DFT results

Task: estimate the DFT (r2SCAN) result for Cd3RhY10 (P6_3/mmc).
Answer: cell volume V (28 atoms) 797.7 Å³

Q: What does DFT (r2SCAN) give for GaLaRh (P-62m)?
A: The cell volume V is 187.2 Å³ and the number of atoms in the cell is 9.

Task: estimate the DFT (r2SCAN) result for MnNa2SSnTe3 (Cm).
Answer: cell volume V 513.3 Å³, number of formula units Z 2 and volume per atom 32.08 Å³

Task: estimate the HISS result for PtSn2Ti6 (P-62m).
Answer: cell volume V (9 atoms) 159.2 Å³

Q: What does DFT (r2SCAN) give for AuCrPd4 (C2/m)?
A: The cell volume V is 183.1 Å³ and the number of formula units Z is 2.

Task: estimate the DFT (r2SCAN) result for β-NaFeO2-type GaLiSe2.
Answer: cell volume V 375.2 Å³ and number of formula units Z 4

Q: What does DFT (PBEsol) give for AuIO2Pb2 (R-3m)?
A: The cell volume V (hexagonal axes) is 433.8 Å³ and the number of atoms in the cell is 18.

Task: estimate the DFT (r2SCAN) result for NbAuAl (P-6m2).
Answer: cell volume V (Z = 1) 50.59 Å³

Task: estimate the RPBE result for AlAsGa2Sb2 (I-4m2).
Answer: cell volume V (Z = 2) 275.4 Å³

Task: estimate the DFT (PBEsol) result for zinc-blende GaP (F-43m).
Answer: cell volume V (8 atoms) 160.8 Å³ and volume per atom 20.10 Å³

Task: estimate the MACE-MPA-0 (machine-learned potential) result for Al2Au2U (Cmme) (remark: not the ground state).
Answer: cell volume V (20 atoms) 396.4 Å³

Task: estimate the r2SCAN+SOC result for δ′-NNb (P6_3/mmc).
Answer: cell volume V 42.62 Å³ and number of formula units Z 2

Q: What does DFT (PBEsol) give for Sc2Ni2Zn (Immm)?
A: The cell volume V is 153.5 Å³ and the number of formula units Z is 2.

Task: estimate the DFT (PBEsol) result for Mn3Sn (P6_3/mmc).
Answer: cell volume V (Z = 2) 106.0 Å³

Task: estimate the DFT (r2SCAN) result for Ba2CaH2O4Zr (P4/mmm).
Answer: cell volume V 156.3 Å³, number of atoms in the cell 10 and volume per atom 15.63 Å³

Task: estimate the DFT (r2SCAN) result for TiVB (P-62m).
Answer: cell volume V 104.3 Å³ and number of formula units Z 3